Ba$_3$Sr$_2$Al$_5$Sn in P$\bar{6}$m2 was studied in r²SCAN, where its d$_{NN}$(Al–Al) equals 2.70 Å, its minimum barium–tin bond distance d$_{min}$ equals 3.45 Å, its minimum strontium–aluminum bond distance d$_{min}$ equals 3.45 Å and its minimum barium–aluminum bond distance d$_{min}$ equals 3.56 Å. Within r²SCAN, LaPtAuAl5 in Imm2 is found to have a minimum platinum–aluminum bond distance d$_{min}$ of 2.40 Å, a minimum gold–aluminum bond distance d$_{min}$ of 2.46 Å and a minimum lanthanum–gold bond distance d$_{min}$ of 3.29 Å. Within r2SCAN+rVV10, Rb$_3$CeHo$_2$S$_6$ in C2/m is found to have a minimum holmium–sulfur bond distance d$_{min}$ of 2.76 Å, a minimum cerium–sulfur bond distance d$_{min}$ of 2.85 Å and a minimum rubidium–sulfur bond distance d$_{min}$ of 3.26 Å. Within r²SCAN, Sr$_3$La$_3$Ge$_4$ in Amm2 is found to have a d$_{NN}$(Ge–Ge) of 2.55 Å, a minimum strontium–germanium bond distance d$_{min}$ of 3.22 Å and a minimum lanthanum–germanium bond distance d$_{min}$ of 3.26 Å. Ca$_5$PdPt$_2$ in I4/mcm was studied in r²SCAN, where its d$_{NN}$(Pt–Pt) equals 2.74 Å, its minimum calcium–platinum bond distance d$_{min}$ equals 2.94 Å and its minimum calcium–palladium bond distance d$_{min}$ equals 3.23 Å. Within r²SCAN, Ag$_5$SeF$_2$ in Cm is found to have a minimum silver–fluorine bond distance d$_{min}$ of 2.34 Å and a minimum silver–selenium bond distance d$_{min}$ of 2.74 Å. CaAuIn$_2$ in Cmcm was studied in r²SCAN, where its minimum gold–indium bond distance d$_{min}$ equals 2.83 Å and its minimum calcium–gold bond distance d$_{min}$ equals 3.11 Å. C$_{18}$H$_{12}$Lu$_2$O$_{14}$ in P$\bar{1}$ was studied in r2SCAN+rVV10, where its minimum hydrogen–oxygen bond distance d$_{min}$ equals 0.98 Å, its minimum hydrogen–carbon bond distance d$_{min}$ equals 1.08 Å, its minimum carbon–oxygen bond distance d$_{min}$ equals 1.25 Å, its d$_{NN}$(C–C) equals 1.38 Å and its minimum lutetium–oxygen bond distance d$_{min}$ equals 2.18 Å. Ba$_2$Au$_3$Ga in Pmm2 was studied in r²SCAN, where its minimum gold–gallium bond distance d$_{min}$ equals 2.60 Å, its d$_{NN}$(Au–Au) equals 2.85 Å and its minimum barium–gold bond distance d$_{min}$ equals 3.39 Å. Within r2SCAN+rVV10, C4H2ClF6N3O in P-1 is found to have a minimum hydrogen–oxygen bond distance d$_{min}$ of 0.99 Å, a minimum hydrogen–nitrogen bond distance d$_{min}$ of 1.02 Å, a minimum carbon–nitrogen bond distance d$_{min}$ of 1.27 Å, a minimum carbon–fluorine bond distance d$_{min}$ of 1.33 Å and a minimum carbon–chlorine bond distance d$_{min}$ of 1.72 Å. LiTl$_2$EuCl$_6$ in P2$_1$/c was studied in r2SCAN+rVV10, where its minimum lithium–chlorine bond distance d$_{min}$ equals 2.54 Å, its minimum europium–chlorine bond distance d$_{min}$ equals 2.68 Å and its minimum thallium–chlorine bond distance d$_{min}$ equals 3.17 Å. Within r²SCAN, Sr$_2$Mg$_{12}$Ag$_5$ in R$\bar{3}$m is found to have a minimum magnesium–silver bond distance d$_{min}$ of 2.83 Å, a d$_{NN}$(Ag–Ag) of 2.87 Å and a minimum strontium–magnesium bond distance d$_{min}$ of 3.62 Å. Rb$_3$Tl$_3$SrBr$_8$ in R$\bar{3}$m was studied in r2SCAN+rVV10, where its minimum strontium–bromine bond distance d$_{min}$ equals 3.05 Å, its minimum thallium–bromine bond distance d$_{min}$ equals 3.32 Å and its minimum rubidium–bromine bond distance d$_{min}$ equals 3.39 Å. Within r²SCAN, BaBi$_2$F$_{11}$ in Ibam is found to have a minimum bismuth–fluorine bond distance d$_{min}$ of 2.06 Å and a minimum barium–fluorine bond distance d$_{min}$ of 2.65 Å. Within r2SCAN+rVV10, Pr$_3$PtI$_3$ in I4$_1$32 is found to have a minimum praseodymium–platinum bond distance d$_{min}$ of 2.90 Å and a minimum praseodymium–iodine bond distance d$_{min}$ of 3.29 Å. Within r2SCAN+rVV10, C$_5$H$_9$NO$_3$S in P2$_1$2$_1$2$_1$ is found to have a minimum hydrogen–nitrogen bond distance d$_{min}$ of 1.02 Å, a minimum hydrogen–oxygen bond distance d$_{min}$ of 1.03 Å, a minimum carbon–hydrogen bond distance d$_{min}$ of 1.09 Å, a minimum carbon–oxygen bond distance d$_{min}$ of 1.22 Å and a minimum hydrogen–sulfur bond distance d$_{min}$ of 1.35 Å. Tl$_4$FeF$_6$ in P4/mnc was studied in r2SCAN+U, where its minimum iron–fluorine bond distance d$_{min}$ equals 1.99 Å and its minimum thallium–fluorine bond distance d$_{min}$ equals 2.62 Å. Within r²SCAN, CuBeF5 in C2/c is found to have a minimum beryllium–fluorine bond distance d$_{min}$ of 1.55 Å and a minimum copper–fluorine bond distance d$_{min}$ of 1.88 Å. Within r²SCAN, Ag2AuSb in P4/mmm is found to have a d$_{NN}$(Ag–Ag) of 2.98 Å and a minimum gold–antimony bond distance d$_{min}$ of 2.98 Å. Within r²SCAN, MnRh$_6$Al$_5$ in Cmmm is found to have a minimum rhodium–aluminum bond distance d$_{min}$ of 2.56 Å and a minimum manganese–rhodium bond distance d$_{min}$ of 2.61 Å. Ag$_2$MnSbS$_4$ in Pmn2$_1$ was studied in r²SCAN, where its minimum manganese–sulfur bond distance d$_{min}$ equals 2.33 Å, its minimum antimony–sulfur bond distance d$_{min}$ equals 2.45 Å and its minimum silver–sulfur bond distance d$_{min}$ equals 2.54 Å. KNaNbOF$_5$ in P4/nmm was studied in r²SCAN, where its minimum niobium–oxygen bond distance d$_{min}$ equals 1.72 Å, its minimum niobium–fluorine bond distance d$_{min}$ equals 1.96 Å, its minimum sodium–oxygen bond distance d$_{min}$ equals 2.28 Å and its minimum potassium–fluorine bond distance d$_{min}$ equals 2.84 Å. Within r2SCAN+U+rVV10, Rb$_2$AgVBr$_6$ in C2/m is found to have a minimum vanadium–bromine bond distance d$_{min}$ of 2.56 Å, a minimum silver–bromine bond distance d$_{min}$ of 2.77 Å and a minimum rubidium–bromine bond distance d$_{min}$ of 3.49 Å. Fe2MnAl in Immm was studied in r²SCAN, where its minimum iron–manganese bond distance d$_{min}$ equals 2.53 Å and its minimum manganese–aluminum bond distance d$_{min}$ equals 2.56 Å.